formula; symmetry; functional; result; experiment
barium iron scandium oxide Ba2FeScO5; Cmc2_1; r2SCAN; "mean-field ordering temperature 548 K; Weiss temperature -535 K; magnon bandwidth 60 meV; largest spin-wave velocity 31 km/s"; -
magnesium iron vanadium oxide Mg14FeVO16; P4/mmm; r2SCAN; "mean-field ordering temperature 211 K; Weiss temperature -200 K; magnon bandwidth 36 meV; largest spin-wave velocity 20 km/s"; -
AgF2; Pbcn; r2SCAN+rVV10; "mean-field ordering temperature 280 K; Weiss temperature -179 K; magnon bandwidth 224 meV; largest spin-wave velocity 68 km/s"; -
Ba2Pt3SbO12; R-3m; r2SCAN; "mean-field ordering temperature 271 K; Weiss temperature 271 K; magnon bandwidth 253 meV"; -
TaFeGe; Pnma; r2SCAN; "mean-field ordering temperature 1170 K; Weiss temperature 678 K; magnon bandwidth 456 meV"; -
SrNiIO6; C2; r2SCAN; "mean-field ordering temperature 9.8 K; Weiss temperature 9.8 K; magnon bandwidth 9.6 meV; spin stiffness D 6.5 meV Å²; micromagnetic exchange stiffness 0.02 pJ/m"; -
C14H10CoN8O2; C2/m; r2SCAN+rVV10; "mean-field ordering temperature 8.9 K; Weiss temperature -8.9 K; magnon bandwidth 1.5 meV; largest spin-wave velocity 1.7 km/s"; -
manganese platinum oxide Mn3PtO8; R-3m; r2SCAN+U+rVV10; "mean-field ordering temperature 75 K; Weiss temperature 75 K"; -
MnSO4; F-43m; r2SCAN+U; "mean-field ordering temperature 12 K; Weiss temperature -35 K; magnon bandwidth 2.4 meV; largest spin-wave velocity 1.5 km/s"; MnSO4 (Cmcm): Curie-Weiss temperature = -24 K (anhydrous, Curie-Weiss fit to susceptibility)
MnNbO3F; P2_1/m; r2SCAN+U; "mean-field ordering temperature 12 K; magnon bandwidth 1.7 meV; largest spin-wave velocity 0.82 km/s"; -
Ni-In compound Ni4In; I4/m; r2SCAN; "mean-field ordering temperature 238 K; Weiss temperature 238 K; magnon bandwidth 538 meV"; -
Y-Ru-In compound Y5RuIn4; P4/mmm; r2SCAN; "mean-field ordering temperature 131 K; Weiss temperature 92 K; magnon bandwidth 566 meV"; -
CaAg(SeO4)2; C2/m; r2SCAN; "mean-field ordering temperature 21 K; Weiss temperature -18 K"; -
Y-Mn-Co compound Y2MnCo2; Immm; r2SCAN; mean-field ordering temperature 735 K; -
YFeF5; C2/c; r2SCAN+U; "mean-field ordering temperature 8.7 K; Weiss temperature -8.7 K; magnon bandwidth 1.1 meV; largest spin-wave velocity 0.64 km/s"; -
Ra2CuMn(P2O7)2; P1; r2SCAN+U; "mean-field ordering temperature 52 K; Weiss temperature -17 K; magnon bandwidth 31 meV; largest spin-wave velocity 2.6 km/s; smallest spin wave velocity 0.11 km/s"; -